{"formula": "MgCrP2O7", "sg": "C2, no. 5", "xc": "r2SCAN+U", "frequency of the lowest-lying optic mode at the zone centre [cm^-1]": 64}
{"formula": "stannite-type silver zinc tin sulfide", "xc": "r2SCAN+rVV10", "frequency of the lowest-lying optic mode at the zone centre [cm^-1]": 41, "max. Gamma-point phonon frequency (incl. LO/TO splitting) [cm^-1]": 360, "maximum eigenvalue of the total (electronic + ionic) static dielectric tensor": 10.1}
{"formula": "zinc ruthenium telluride Zn3Ru8Te19", "sg": "Pmn21, no. 31", "xc": "r2SCAN+rVV10", "frequency of the lowest-lying optic mode at the zone centre [cm^-1]": 11, "max. Gamma-point phonon frequency (incl. LO/TO splitting) [cm^-1]": 271}